Simulation summary

formula & space group & system & method & result \\
\hline
PbErInCl6 & P-31c & - & r2SCAN+rVV10 & hole mass (in the ab plane) 1.7 m_e; hole mass (along c) 19 m_e \\
AuSc2 & Pnma & - & DFT (r2SCAN) & elastic constant (C11) 116 GPa; elastic constant (C12) 61.5 GPa; elastic constant (C13) 66.9 GPa; elastic constant (C22) 147 GPa; elastic constant (C23) 73.0 GPa; elastic constant (C33) 161 GPa \\
PdBa & Cmcm & - & DFT (r2SCAN) & reflectance (450 nm) 39 %; reflectance (550 nm) 43 %; reflectance (633 nm) 42 %; reflectance (650 nm) 42 % \\
zinc-blende GaP & F-43m & O_P–O_P pair & hybrid DFT (HSE06) & metastable transition level above valence band (+2/+1) 0.89 eV; metastable transition level below conduction band (+2/+1) 1.35 eV; metastable transition level above valence band (-1/-2) 1.99 eV; metastable transition level below conduction band (-1/-2) 0.24 eV \\